First-principles data

compound; space group; case; method; result
Ba2HIO6; Cm; -; r2SCAN shifted to the HSE06 gap; "refractive index at long wavelengths 1.82; electronic permittivity 3.31; refractive index at 589 nm 1.85; birefringence at long wavelengths 0.030; birefringence at 589 nm 0.032; Abbe number 46"
Ni9ZnSb2; P4/mmm; -; GGA-PBEsol; "density of states within about 0.4 eV of the Fermi level 0.828 states/eV per atom; spin polarisation near the Fermi level -6.32 %; largest spin moment on one atom 0.162 μB"
Hf2MnIr; P4/mmm; -; r²SCAN; "unscreened plasma energy of free electrons 4.46 eV; least unscreened plasma energy over polarisations 3.72 eV; lowest plasmon 16.20 eV; sunlight absorbed by an opaque piece 47 %; daylight through a 10 nm film 17 %; width of hyperbolic range 0.00 eV"
ordered In0.5Al0.5Sb; P-4m2; neutral V_In center, indium-rich environment; r²SCAN; defect formation energy 2.94 eV
Sr2CrSnO6; C2/m; -; r2SCAN+U and HSE06; "electronic permittivity 4.75; ionic permittivity 20.2; refractive index 2.18; birefringence 0.130; reflectance below the gap 0.138; electronic polarisability 16.2 Å³ per formula unit"
BaNiO2; Cmcm; at 600 K; r2SCAN+U; "median free path (heat carriers) 4.1 nm; median speed (heat carriers) 3.0 km/s; median lifetime (heat carriers) 1.1 ps"
YHf3Zr2N6; C2/m; -; r²SCAN; "electrons per atom (filled shells, N 2p) 4.1; band centre from the Fermi level (filled shells, N 2p) -5.30 eV"
h-MnScO3; -; evaluated at temperature T = 600 K; r2SCAN+U; "frequency below which heat is carried in 100 nm grains (50%) 99 cm-1; frequency below which heat is carried in 100 nm grains (90%) 266 cm-1"
C24H40FeN2O4; P-1; -; r2SCAN+rVV10; "nearest neighbours (N–H) 1.04 Å; nearest neighbours (H–C) 1.08 Å; nearest neighbours (C–O) 1.26 Å; nearest neighbours (C–C) 1.42 Å; nearest neighbours (Fe–C) 2.02 Å"
La2Ni2Ga3; C2/m; -; r²SCAN; "field gradient Vzz (La) 19.6 ×10²¹ V/m²; field gradient's asymmetry (La) 0.95; quadrupole coupling size (La) 97.8 MHz; highest NQR line (La) 18.9 MHz; field gradient Vzz (Ni) 2.66 ×10²¹ V/m²; field gradient's asymmetry (Ni) 0.19"
ordered Sn0.5Ge0.5Se0.5Te0.5; P2_1/m; uniaxial ε_[010] = +2%, ε⊥ = 0; optB88-vdW; "energy relative to the unstrained cell 2.138 meV/atom; uniaxial stress, positive in tension 1.185 GPa"
Pd2In3; P-3m1; -; r²SCAN; "highest phonon frequency 192 cm-1; mean phonon frequency 115 cm-1; Debye temperature of the mean phonon frequency 220 K; widest phonon gap 0 cm-1; zero point energy 21.4 meV/atom; isochoric specific heat at 298 K 0.217 J/(g K)"